Within DFT-r2SCAN, Y₃Al₄Ge₂ (yttrium aluminum germanide) (C2/m, #12) is found to have a NN Al–Ge separation of 2.46 Å and a NN Y–Al separation of 3.13 Å.
Within r2SCAN+rVV10, Cl6 H1 Pa1 (P-1, #2) is found to have a NN H–Cl separation of 1.56 Å and a NN Pa–Cl separation of 2.50 Å.
Within DFT-r2SCAN, Zr₂NiIr₃Si₄ (zirconium nickel iridium silicide) (P-4m2, #115) is found to have a NN Ir–Si separation of 2.34 Å, a NN Ni–Si separation of 2.38 Å and a NN Zr–Si separation of 2.88 Å.
Within DFT-r2SCAN, O4 Pd1 Te1 (Pbcn, #60) is found to have a NN Te–O separation of 1.88 Å and a NN Pd–O separation of 2.15 Å.
Within DFT-r2SCAN, MgZrRhPt intermetallic (F-43m, #216) is found to have a NN Mg–Pt separation of 2.79 Å, a NN Mg–Rh separation of 2.79 Å and a NN Zr–Rh separation of 2.79 Å.
CdZnSe₂ (cadmium zinc selenide) (P-4m2, #115) was studied in r2SCAN+rVV10, where its NN Zn–Se separation equals 2.46 Å and its NN Cd–Se separation equals 2.63 Å.
Within DFT-r2SCAN, TaFeSi (tantalum iron silicide) (P2₁/m, #11) is found to have a NN Fe–Si separation of 2.33 Å and a NN Ta–Si separation of 2.59 Å.
Within r2SCAN+rVV10, KMo₃S₃ (potassium molybdenum sulfide) (P6₃/m, #176) is found to have a NN Mo–S separation of 2.49 Å and a NN K–S separation of 3.36 Å.
Cr₂MnC₂ (chromium manganese carbide) (Cmcm, #63) was studied in DFT-r2SCAN, where its NN Mn–C separation equals 1.93 Å and its NN Cr–C separation equals 1.97 Å.
U₂Tc₃Si₅ (uranium technetium silicide) (P4/mnc, #128) was studied in DFT-r2SCAN, where its NN Tc–Si separation equals 2.46 Å and its NN U–Si separation equals 2.91 Å.
SrAg₂GaAl intermetallic (P4/nmm, #129) was studied in DFT-r2SCAN, where its NN Ag–Al separation equals 2.62 Å, its NN Ag–Ga separation equals 2.68 Å and its NN Sr–Ag separation equals 3.42 Å.
Within DFT-r2SCAN, Ta4Nb2Au3C3 (C2/c) is found to have a NN Ta–C separation of 2.16 Å, a NN Nb–C separation of 2.19 Å and a NN Ta–Au separation of 2.89 Å.
RbNaTlSe₂ (rubidium sodium thallium selenide) (C2/m, #12) was studied in r2SCAN+rVV10, where its NN Tl–Se separation equals 2.78 Å, its NN Na–Se separation equals 2.79 Å and its NN Rb–Se separation equals 3.37 Å.
C₂₀H₃₆N₄O₄P₂S₄ (P-1, #2) was studied in r2SCAN+rVV10, where its NN C–S separation equals 1.68 Å and its NN P–S separation equals 1.92 Å.
Within DFT-r2SCAN, Zr3SnO (Cmcm) is found to have a NN Zr–O separation of 2.30 Å and a NN Zr–Sn separation of 2.93 Å.
Cs₃NaTc₂O₈ (cesium sodium technetium oxide) (C2/m, #12) was studied in DFT-r2SCAN, where its NN Tc–O separation equals 1.75 Å, its NN Na–O separation equals 2.51 Å and its NN Cs–O separation equals 2.93 Å.
C14 CeOs2 (P63/mmc) was studied in DFT-r2SCAN, where its shortest Os–Os distance equals 2.59 Å and its NN Ce–Os separation equals 3.10 Å.
ZnAl₆ intermetallic (Cmcm, #63) was studied in DFT-r2SCAN, where its NN Zn–Al separation equals 2.51 Å and its shortest Al–Al distance equals 2.69 Å.
PdPt₂Ag intermetallic (P4/mmm, #123) was studied in DFT-r2SCAN, where its NN Pd–Ag separation equals 2.77 Å and its shortest Pt–Pt distance equals 2.77 Å.
La1 Pd1 Pt2 Sn3 Y2 (Amm2, #38) was studied in DFT-r2SCAN, where its NN Pd–Sn separation equals 2.76 Å, its NN Pt–Sn separation equals 2.79 Å, its NN Y–Pt separation equals 3.03 Å and its NN La–Pt separation equals 3.10 Å.
Within DFT-r2SCAN, V4CAs2 (Pbam) is found to have a NN V–C separation of 1.98 Å and a NN V–As separation of 2.47 Å.
Within DFT-r2SCAN, HfNi₅P₂ (hafnium nickel phosphide) (Immm, #71) is found to have a NN Ni–P separation of 2.12 Å and a NN Hf–P separation of 2.75 Å.
Br1 Cl4 Na1 U1 (C2/m, #12) was studied in r2SCAN+U, where its NN U–Cl separation equals 2.57 Å, its NN Na–Cl separation equals 2.73 Å and its NN U–Br separation equals 2.88 Å.
Within DFT-r2SCAN, Sr₃CaBi₂O₉ (strontium calcium bismuth oxide) (P-1, #2) is found to have a NN Bi–O separation of 2.03 Å, a NN Ca–O separation of 2.24 Å and a NN Sr–O separation of 2.46 Å.
Within DFT-r2SCAN, Ti12SnSb3 (Pmmm) is found to have a shortest Ti–Ti distance of 2.60 Å, a NN Ti–Sb separation of 2.92 Å and a NN Ti–Sn separation of 2.92 Å.
Within r2SCAN+rVV10, Cs₂Sc₂ZrTe₆ (cesium scandium zirconium telluride) (C2/m, #12) is found to have a NN Zr–Te separation of 2.91 Å, a NN Sc–Te separation of 2.93 Å and a NN Cs–Te separation of 3.75 Å.
Within DFT-r2SCAN, As1 Cu1 Pd1 Sb1 Sr1 (P4/nmm, #129) is found to have a NN Pd–As separation of 2.53 Å, a NN Cu–Sb separation of 2.66 Å and a NN Sr–As separation of 3.36 Å.
Within r2SCAN+rVV10, GaAlS₃ (gallium aluminum sulfide) (Cmc2₁, #36) is found to have a NN Ga–S separation of 2.22 Å and a NN Al–S separation of 2.37 Å.
Within DFT-r2SCAN, rocksalt indium monoselenide is found to have a NN In–Se separation of 2.93 Å.
Sc2Mg2Rh3 (R-3m) was studied in DFT-r2SCAN, where its NN Sc–Rh separation equals 2.67 Å and its NN Mg–Rh separation equals 2.69 Å.
Within r2SCAN+rVV10, RbCuPaSe₃ (rubidium copper protactinium selenide) (Cmcm, #63) is found to have a NN Cu–Se separation of 2.44 Å, a NN Pa–Se separation of 2.84 Å and a NN Rb–Se separation of 3.41 Å.
V₃CoN (vanadium cobalt nitride) (Cmcm, #63) was studied in DFT-r2SCAN, where its NN V–N separation equals 1.98 Å and its NN V–Co separation equals 2.44 Å.